Simulation summary

DFT-r2SCAN gives Ca₅Ge₂Bi in I4/mcm, No. 140 a modulus of elasticity in shear of 32.3 GPa, a Young's modulus of 76.7 GPa, a Poisson ratio (ν) of 0.19, a crystallographic density Dx of 4.01 g/cc, a bulk modulus under hydrostatic loading of 40.4 GPa and a universal elastic anisotropy index of 0.17. DFT-r2SCAN predicts that Ta₂SrBa₃O₉ in P3̄m1, No. 164 (biaxially strained by +1% in the (0001) plane) has an E(ε) − E(0) of 1.883 meV atom⁻¹ and a mean in-plane stress (negative in compression) of 1.942 GPa.